Computed values

In2PdNi in P4/mmm
functional: HISS
cell volume V (4 atoms): 64.72 Å³

Na5LiFe2(CO3)2(PO4)2 in Pm
functional: r²SCAN+U
cell volume V: 299.3 Å³
number of formula units Z: 1

ordered NbW0.5Mo1.5 in Cmmm
functional: PET-OMAD-S (machine-learned potential)
cell volume V: 384.4 Å³
number of atoms in the cell: 24
volume per atom: 16.02 Å³

KAlHf2O6 in Amm2
functional: MACE-MPA-0 (machine-learned potential)
cell volume V: 367.8 Å³
number of atoms in the cell: 20

FeCo2 in P4/mmm
functional: OFR2
cell volume V: 66.06 Å³
number of formula units Z: 2

Lu7Bi8RhO32 in C2
functional: B3LYP
cell volume V: 1246 Å³
number of formula units Z: 2

Ga4NSb3 in Pmm2
functional: PBEsol
cell volume V (Z = 1): 185.6 Å³
volume per atom: 23.20 Å³

GaSn3F9 in R-3
functional: r²SCAN+rVV10
cell volume V (hexagonal axes): 1255 Å³
number of atoms in the cell: 78

TaPt2 in Pnma
functional: EAM (force field)
remark: doubtful: it relaxed to a cell whose proportions differ from the given one's by over 8%
cell volume V: 197.5 Å³
number of atoms in the cell: 12

ErWO4Cl in C2/m
functional: r²SCAN
cell volume V: 474.6 Å³
number of atoms in the cell: 28

LaRuSiO5 in P21
functional: r²SCAN
cell volume V: 382.4 Å³
number of formula units Z: 4

monoclinic TaNi3
functional: AM05
cell volume V (16 atoms): 189.4 Å³

K3TmSi2O7 in P63/mcm
functional: r²SCAN
cell volume V: 1179 Å³
number of atoms in the cell: 78

antiperovskite Sc3AlC in Pm-3m
functional: LDA
cell volume V: 87.02 Å³
number of formula units Z: 1

SrNiSeO6 in P312
functional: r²SCAN
cell volume V: 110.9 Å³
number of formula units Z: 1

BiScTe3 in P63mc
functional: r²SCAN+rVV10
cell volume V: 325.8 Å³
number of formula units Z: 2

VSn4 in Im-3m
functional: r²SCAN
cell volume V (Z = 2): 255.5 Å³

MoIr2Zn in Cmmm
functional: MACE-MPA-0 (machine-learned potential)
cell volume V (8 atoms): 116.1 Å³

monoclinic lanthanum tantalate
functional: r²SCAN
cell volume V: 327.8 Å³
number of formula units Z: 4
volume per atom: 13.66 Å³

Sr2SnS3 in C2/c
functional: r²SCAN+rVV10
cell volume V: 638.9 Å³
number of formula units Z: 4
volume per atom: 26.62 Å³

molybdenum diselenide in R-3m
functional: BEEF-vdW
cell volume V (hexagonal axes): 190.8 Å³
number of formula units Z: 3

LiOH·H2O in P1
functional: r²SCAN+rVV10
cell volume V: 88.80 Å³
number of atoms in the cell: 12

CrAuAl2 in P4/mmm
functional: r²SCAN
cell volume V (Z = 1): 61.04 Å³

Nb2MoAu in P4/mmm
functional: vdW-DF-cx
cell volume V (4 atoms): 67.88 Å³

GdPtAl3 in I4mm
functional: r²SCAN
cell volume V: 192.3 Å³
number of formula units Z: 2
volume per atom: 19.23 Å³

Ga2AlP3 in Cc
functional: PBEsol
cell volume V: 485.1 Å³
number of atoms in the cell: 24

orthorhombic CeFeO3
functional: r²SCAN+U
cell volume V: 239.4 Å³
number of atoms in the cell: 20

Si2B2O7 in Pmn21
functional: r²SCAN
cell volume V (Z = 2): 247.3 Å³

B4O5S in C2
functional: PBE
cell volume V (40 atoms): 1230 Å³

Ca5Cd in P4/mmm
functional: r²SCAN
cell volume V (6 atoms): 228.0 Å³

VAu5 in P4/mmm
functional: r²SCAN
remark: not the ground state; doubtful
cell volume V (6 atoms): 100.8 Å³

ThHf3Zr4TeS23 in Pm
functional: r²SCAN+rVV10
cell volume V (Z = 1): 695.7 Å³